Simulation summary

wurtz-stannite Li2CdSiS4, electron transport by r²SCAN + spin-orbit coupling => highest power factor over relaxation time (300 K) 5.6 ×10¹⁰ W/(m K² s), highest power factor over relaxation time (600 K) 20 ×10¹⁰ W/(m K² s), highest power factor over relaxation time (900 K) 35 ×10¹⁰ W/(m K² s)
gamma-phosphorus(V) nitride(100) slab by r²SCAN => surface ionization energy 7.75 eV
Pd5Cu2Sn [I4/mmm], Mössbauer hyperfine parameters of 119Sn by r²SCAN => isomer shift against CaSnO3 or SnO2 (Sn) 1.56 mm/s, quadrupole splitting (Sn) 0.10 mm/s, field gradient Vzz (Sn) -1.16 ×10²¹ V/m², field gradient's asymmetry (Sn) 0.00
Mg2ZnO3 [P-3m1], temp. 300 K by r²SCAN => cubic forces at classical thermal displacements percent of harmonic 15, four phonon percent of heat carrying phonons scattering 9, tunnelling percent of conductivity 4
MgAl3SiO6(BO3) [Pnma] by r²SCAN => elastic constant (C11) 251 GPa, elastic constant (C12) 55.9 GPa, elastic constant (C13) 76.7 GPa, elastic constant (C22) 297 GPa, elastic constant (C23) 130 GPa, elastic constant (C33) 349 GPa
ScCoH3 [Cmcm] by r²SCAN + spin-orbit coupling => orbital moments (spins along [1 0 0], Co) 0.027 μB, orbital moments (spins along c, Co) 0.036 μB
Pd(AsF6)2 [P-1] by r²SCAN+rVV10 => net magnetic moment 0.00 μB per atom
SrZn5Ga7 [Imm2] by r²SCAN => interband ε2 (0.5 eV) 219, interband ε2 (0.75 eV) 132, interband ε2 (1 eV) 101, interband ε2 (1.25 eV) 61, interband ε2 (1.5 eV) 43, interband ε2 (2 eV) 27
SrBe3O4 [P-62c] by r²SCAN => electronic permittivity by r2SCAN 2.98
Hf4CN3 [Pm-3m] by r²SCAN => nearest neighbours (Hf–C) 2.28 Å, nearest neighbours (Hf–N) 2.28 Å
AgAu6Sb [Fmmm] by r²SCAN => resistivity times mean free path along worst axis 17.3 ×10⁻¹⁶ Ω m²
Mg2RhB6(041) slab [Pbam] by r²SCAN => work function 4.10 eV
Ag3AsO4 [C2/c], holes by HSE06 + spin-orbit coupling => Seebeck coefficient at 900 K (doping 1e+18 per cm³) 725 μV/K, Seebeck coefficient at 900 K (doping 1e+19 per cm³) 553 μV/K, Seebeck coefficient at 900 K (doping 1e+20 per cm³) 355 μV/K, Seebeck coefficient at 900 K (doping 1e+21 per cm³) 162 μV/K
ThCr2Si2-type SmNi2As2 by r²SCAN => interband ε2 (3 eV) 10, interband ε2 (5 eV) 8.5
Ca3PbSe4 [Cmmm] by r²SCAN+rVV10 => electron density of states mass 0.64 m_e, effective density of conduction states at 300 K 1.3e+19 per cm³, distance to the next conduction band 0.03 eV, hole mass 0.84 m_e, hole density of states mass 2.2 m_e, effective density of valence states at 300 K 8e+19 per cm³
orthorhombic PtSi(100)/tetragonal ZrO2(001) interface by r²SCAN+rVV10 => shortest distance across 1.68 Å, interface dipole 0.824 eV